DFT results

r²SCAN run on Nb2Fe3Ni [R-3m] (remark: metallic, and in good metals electrons carry most of the heat) finished: bulk-to-shear modulus ratio = 2.25, longitudinal sound velocity = 5.78 km s⁻¹, S-wave velocity VS = 3.05 km s⁻¹, average speed of sound = 3.41 km s⁻¹, Debye characteristic temperature = 429 K, κph,min = 1.2 W/mK
r²SCAN run on Sc2NH2 [P-3m1] finished: real permittivity ε′ at 633 nm = 4.0, imaginary permittivity ε″ at 633 nm = 6.9
r²SCAN shifted to the HSE06 gap run on Cs3RbTl2F6 [C2/m] finished: direct absorption onset at α = 1 μm⁻¹ = 5.43 eV, theoretical E_onset − Eg = 0.31 eV, direct absorption onset at α = 10 μm⁻¹ = 5.53 eV, 589 nm absorption coefficient due to k-conserving transitions = 0.00 per μm, ideal PCE at 0.5 μm absorber thickness (direct transitions only) = 0.0 %
DD-RSH-CAM run on Ta6O13(TeO3)2 [P6_3/m], Te interstitial (remark: further charges may be stable) finished: (4+/2+) charge transition level above the VBM = 2.69 eV, (4+/2+) charge transition level below the CBM = 2.59 eV, (2+/0) charge transition level above the VBM = 3.30 eV, (2+/0) charge transition level below the CBM = 1.99 eV, acceptor ionization energy (0/-) = 3.43 eV, (0/-) charge transition level below the CBM = 1.85 eV